Within r2SCAN meta-GGA, Co2 Sb5 Te1 (#12) is found to have a conventional cell volume of 759.7 Å³ and a number of formula units Z of 4.
Within MACE-MPA-0 (machine-learned potential), V2Ni3 (I4/mmm) is found to have a unit cell volume (Z = 2) of 117.6 Å³.
Cs1 Na2 Sb1 (#164) was studied in r²SCAN+rVV10, where its conventional cell volume (8 atoms) equals 291.4 Å³ and its volume per atom equals 36.43 Å³.
Within DFT (PBEsol), Pt1 Rh1 Si2 Ti2 (#187) is found to have a cell volume V of 84.14 Å³ and a number of atoms in the cell of 6.
Mo3 Ta5 (#229) was studied in DFT-LDA, where its cell volume (Z = 2) equals 261.2 Å³.
K1 Te1 (#55) was studied in MACE-MPA-0+D3(BJ) (machine-learned potential), where its cell volume V equals 276.0 Å³, its number of atoms in the cell equals 8 and its volume per atom equals 34.50 Å³.
Within r2SCAN meta-GGA, F6 Fr1 Pu1 (#148) is found to have a cell volume (hexagonal axes, Z = 3) of 481.2 Å³.
Within DFT-LDA, As1 B1 (#194) is found to have a cell volume V (Z = 2) of 69.86 Å³ and a volume per atom of 17.46 Å³.